First-principles data

We ran HSE06+BSE on CsRbSc2O4 (space group P-6m2) and found that its index of refraction n at a wavelength of 589 nm accounting for electron-hole attraction is 2.157.